We ran r2SCAN+rVV10 on amorphous In48Sn45Ga7 oxide (remark: a learned potential made the glass) and found that its Cahill minimum lattice thermal conductivity at room temperature is 0.92 W/m·K, its Cahill minimum lattice thermal conductivity κ_min at high temperature is 1.0 W/m·K, its longitudinal acoustic velocity is 5.04 km s⁻¹ and its shear wave velocity is 2.59 km s⁻¹.